Simulation summary

DFT (r2SCAN) run on CaRhAl4 (Pmma) finished: DOS at E_F = 0.25 per eV per atom